When monoclinic Cu2ZnSiSe2S2 (space group C2) is calculated with an optimally tuned hybrid (PBE-based), the tuned fraction of short-range exact exchange is 26.6 % and the position variance ⟨r²⟩ − ⟨r⟩² of the tuning Wannier function is 0.78 Å².